First-principles data

Within MS1, Mg₂Ir₃Zn₆(100) surface [C2/m] (8.6-Å-thick slab) is found to have an electronic density of states near the Fermi level (within about 0.2 eV) of 0.471 states/eV per atom.

Al₃P₂Sb [P4̄m2] was studied in r²SCAN+SOC, where its formation energy per atom equals -0.5 eV per atom.

LiCuIn₂Te₄ [I4̄] was studied in r²SCAN+rVV10, where its principal component of the electric field gradient at the lithium site equals 0.00 ×10²¹ V/m², its principal component of the electric field gradient at the copper site equals 0.50 ×10²¹ V/m², its EFG asymmetry (Cu) equals 0.00, its absolute value of the nuclear quadrupole coupling constant of copper equals 2.64 MHz, its highest-frequency Cu NQR line equals 1.32 MHz and its principal component of the electric field gradient at the tellurium site equals -33.1 ×10²¹ V/m².

Within DFT (PBEsol), B-site Al (Al_B) in hR24-tungsten triboride (1-in-24 replacement) is found to have an electronic density of states near the Fermi level (within about 0.4 eV) of 0.113 states/eV per atom.

PtC₆N₄H₁₂Cl₂ [P1̄] was studied in r²SCAN+rVV10, where its electron effective mass for density of states calculations equals 10 m_0, its N_C (300 K) equals 8.2e+20 per cm³, its spacing of the two lowest CBs equals 0.39 eV, its effective mass (holes) equals 3.1 m_0, its hole DOS effective mass equals 7.3 m_0 and its 300 K effective density of valence-band states N_V equals 4.9e+20 per cm³.

Within r2SCAN meta-GGA, NbRh5Si [P4/mmm] is found to have a L* of 79, a CIE 1976 a* coordinate of 0.00, a CIELAB b* of -7 and a CIE 1976 a,b chroma of 7.

AgAu₃Sn₃ [R3̄] was studied in r2SCAN meta-GGA, where its shortest Au–Sn distance equals 2.74 Å and its shortest Ag–Au distance equals 2.90 Å.

Within r²SCAN+rVV10, C₂₀H₂₆N₄NiO₈ [P1̄] is found to have an electron effective mass for density of states calculations of 7.0 m_0, a N_C (300 K) of 4.7e+20 per cm³, a spacing of the two lowest CBs of 0.52 eV, an effective mass (holes) of 6.5 m_0, a hole DOS effective mass of 5.4 m_0 and a 300 K effective density of valence-band states N_V of 3.1e+20 per cm³.

Within r²SCAN with spin–orbit coupling, AlB2-type HfB2 [P6/mmm] (remark: The undoped crystal's own electrons and holes change the coefficient by 10 μV/K or more up to 10²¹ per cm³ at 300 K, up to 10²¹ at 600 K and up to 10²¹ at 900 K, and the second set's often at heavier doping and lower temperature too. Those values, of which some even have their sign reversed, hang on the overlap, and on giving electrons and holes the same relaxation time. r2SCAN can close a real gap. HSE06 gives these bands no gap) is found to have a thermopower S (undoped, a direction, 300 K) of -11 μV/K, a thermopower S (undoped, a direction, 600 K) of -21 μV/K, a thermopower S (undoped, a direction, 900 K) of -31 μV/K, a thermoelectric power of the undoped crystal parallel to the c axis at 300 K of -11 μV/K, a thermoelectric power of the undoped crystal parallel to the c axis at 600 K of -23 μV/K and a thermoelectric power of the undoped crystal parallel to the c axis at 900 K of -34 μV/K.

Within DD-RSH-CAM, Ag vacancy in BaAgSF [P4/nmm] is found to have a (0/-) CTL above the VBM of 0.07 eV and a (0/-) CTL below the CBM of 3.28 eV.

Within r2SCAN meta-GGA, YTiBO5 [P-1] (no spin) is found to have a calculated min. direct gap of 3.19 eV.

A neutral N-site vacancy (v_N) (site 4 of 6) in Hf₃Zr₂VN₆ [P4mm] (cell size N_atoms = 48) was studied in PBEsol+DMFT (remark: not the ground state), where its largest paramagnetic-state d-shell local moment at long times equals 2.376 Bohr magnetons and its largest instantaneous d-shell moment m_inst equals 2.716 Bohr magnetons.

Within r²SCAN+rVV10, amorphous germanium-tellurium-selenium (34 at.% Ge, 42 at.% Te and 24 at.% Se) (remark: a learned potential made the glass) is found to have a dens. of 5.027 g/cm^3, an E-modulus of 20.545 GPa, a mean coordination number ⟨r⟩ of 2.700, an average bond length of 2.559 Å and a ΔE_form of -0.036 eV per atom.

Within r2SCAN meta-GGA, Pd3SbO8 [R-3m] is found to have a D(E_F) of 0.29 per eV per atom.

Within r²SCAN+rVV10, NiSc₂Se₅ [P3̄m1] is found to have a cell volume per atom of 22 A^3/atom.

Within r2SCAN meta-GGA, Y₃Ge₅(031) surface [Fdd2] (remark: on the first side of (031), next to Ge and Y) is found to have a H₂ dissociation barrier relative to the adsorbed molecule at the r2SCAN level of 0.33 eV, a dissociative adsorption barrier of gas-phase H₂ (r2SCAN) of 0.116 eV, an energy of dissociatively adsorbed H₂ with adjacent fragments, using the r²SCAN functional of -0.11 eV and an energy of the H₂ dissociation transition state with the r2SCAN functional of 0.12 eV.

Within r²SCAN with spin–orbit coupling, p-type carriers in SrSnSiS₄ [P2₁/m] is found to have a maximum power factor divided by relaxation time at 300 K with a Seebeck coefficient magnitude of at least 100 μV/K of 9.8 ×10¹⁰ W/(m K² s).

Within r2SCAN meta-GGA, wurtzite-stannite Li₂CdGeS₄ is found to have a centre of the most intense infrared absorption band of 356 1/cm, an intensity of the strongest IR band of 463 km/mol, a combined IR intensity of all vibrational modes of 2585 km/mol and a wavenumber of the highest-lying longitudinal polar phonon of 438 1/cm.

BaAg₂SiTe₃S [Cm] was studied in r²SCAN+rVV10, where its mean Bader atomic volume of silver equals 24.2 Å^3, its mean Bader atomic volume of barium equals 28.6 Å^3, its mean Bader atomic volume of silicon equals 12.3 Å^3, its mean Bader atomic volume of tellurium equals 38.8 Å^3 and its mean Bader atomic volume of sulfur equals 29.9 Å^3.

Within r2SCAN meta-GGA, ScPd₆Te [P4/mmm] is found to have a cell volume per atom of 16 A^3/atom.

Within r2SCAN meta-GGA, Fe₂Co₅Pt₅ [C2/m] is found to have a Fe 3d orbital occupancy per atom of 6.5, a DOS-weighted average of E − E_F over occupied Fe 3d states of -3.63 eV, a Co 3d orbital occupancy per atom of 7.7, a DOS-weighted average of E − E_F over occupied Co 3d states of -2.81 eV, a Pt 5d orbital occupancy per atom of 9.0 and a DOS-weighted average of E − E_F over occupied Pt 5d states of -3.87 eV.

Conduction electrons in Y₄Te₂SeS₄ [C2/m] was studied in HSE06 with spin–orbit coupling, where its thermopower S with 1e+18 carriers/cm³ at 600 K equals -691 μV/K, its thermopower S with 1e+19 carriers/cm³ at 600 K equals -493 μV/K, its thermopower S with 1e+20 carriers/cm³ at 600 K equals -298 μV/K and its thermopower S with 1e+21 carriers/cm³ at 600 K equals -109 μV/K.

Within WC, Sc₂CrNi₉ [P4/mmm] is found to have a magnetization M of 0.1 μ_B/atom.

Within r2SCAN meta-GGA, the Eu/ZnO (0001̄) contact is found to have a γ_int of -5.16 J/m^2.

Within r²SCAN with HSE06 band edges, a Si-site vacancy (V_Si) in Ga₂SiS [I4̄2d] (at the defect's most favorable μ limit) (remark: further charges may be stable) is found to have a formation energy (charge +4, Fermi level at VBM) of 1.39 eV, a formation energy (charge +3, Fermi level at VBM) of 1.45 eV, a formation energy (charge +2, Fermi level at VBM) of 1.12 eV, a formation energy (charge +1, Fermi level at VBM) of 1.64 eV, a formation energy (charge 0, Fermi level at VBM) of 1.78 eV and a formation energy (charge -1, Fermi level at VBM) of 3.02 eV.

Within r²SCAN+U, K2NiNp3O12 [P-1] is found to have an E above hull of 91 meV atom⁻¹ and a crystallographic density D_x of 5.51 g/cm^3.

Within HSE06 with spin–orbit coupling, p-type carriers in Ag₂SiP₂ [I4̄2d] is found to have a peak τ-scaled power factor σS²/τ at 300 K of 7.2 ×10¹⁰ W/(m K² s), a peak τ-scaled power factor σS²/τ at 600 K of 24 ×10¹⁰ W/(m K² s) and a peak τ-scaled power factor σS²/τ at 900 K of 40 ×10¹⁰ W/(m K² s).

Within r²SCAN with spin–orbit coupling, LiMgPdSn-type MnFeCoSi is found to have a μ_orb of Mn (spins ∥ a) of 0.011 Bohr magnetons, a μ_orb of Fe (spins ∥ a) of -0.015 Bohr magnetons and a μ_orb of Co (spins ∥ a) of 0.015 Bohr magnetons.

Within r²SCAN with spin–orbit coupling, p-type carriers in C₈H₁₀K₂N₂Zn [C2/c] is found to have a thermopower S with 1e+18 carriers/cm³ at 300 K of 674 μV/K, a thermopower S with 1e+19 carriers/cm³ at 300 K of 475 μV/K, a thermopower S with 1e+20 carriers/cm³ at 300 K of 276 μV/K and a thermopower S with 1e+21 carriers/cm³ at 300 K of 68 μV/K.

AgGaMo₂O₈ [P3̄m1] was studied in r²SCAN shifted to the HSE06 gap, where its long-wavelength refractive index equals 1.98, its optical permittivity ε_opt equals 3.92, its optical constant n at 589 nm equals 2.03, its optical anisotropy Δn in the long-wavelength limit equals 0.026, its optical birefringence at 589 nm equals 0.022 and its Abbe number (ν_d) equals 29.

NdCoIn5 [P4/mmm] was studied in r2SCAN meta-GGA, where its shortest Co–In distance equals 2.70 Å and its shortest Nd–In distance equals 3.24 Å.

ScFe₂Sn [I4/mmm] was studied in r2SCAN meta-GGA, where its calculated bandgap equals 0.0 eV.